Compound & Space group & Functional & Result \\
\hline
Al1 Fe1 Mn1 Mo1 & P4mm, #99 & MS1 & volume of the conventional unit cell 49.96 Å³; number of atoms in the cell 4 \\
Cu2InBSe4 & Ama2 & DFT (r2SCAN) & volume of the conventional unit cell (32 atoms) 661.3 Å³ \\